First-principles data

## NbNi2Te2Se in P21/m
r2SCAN+D3(BJ) results
cell volume per atom: 21.3 Å³ per atom

## Ga$_2$CaSe$_2$Te$_2$ in C2
DFT-LDA results
cell volume per atom: 27.1 Å³ per atom

## HfZrB in P2/m, +0.8% biaxial strain in the (001) plane
MACE-MPA-0 (machine-learned potential) results
cell volume per atom: 16.8 Å³ per atom

## Ag$_2$Sr$_2$SbP in P$\bar{6}$m2
r2SCAN+rVV10 results
cell volume per atom: 25.6 Å³ per atom

## InSc$_3$N$_4$ in Pm$\bar{3}$m, -1% isotropic strain within the (001) plane
LAK results
cell volume per atom: 11.9 Å³ per atom

## SrZrTeO6 in P312
r2SCAN meta-GGA results
cell volume per atom: 14.9 Å³ per atom

## CoMo$_2$ in I4/mcm
PET-OMat-S (machine-learned potential) results
cell volume per atom: 14.0 Å³ per atom

## VInSe$_2$ in P$\bar{6}$m2
HISS results
cell volume per atom: 20.8 Å³ per atom

## CuIrW in I4mm
r2SCAN meta-GGA results
cell volume per atom: 14.1 Å³ per atom

## Mg2RhAu in P4/mmm
r2SCAN meta-GGA results
cell volume per atom: 15.9 Å³ per atom

## In$_2$Pd$_2$AgNi in P3m1, +1% isotropic strain within the (11$\bar{2}$0) plane
PET-MAD-S 1.6 (machine-learned potential) results
cell volume per atom: 16.4 Å³ per atom

## Mn$_3$O$_4$F$_2$ in C2/m
r2SCAN+U results
cell volume per atom: 10.2 Å³ per atom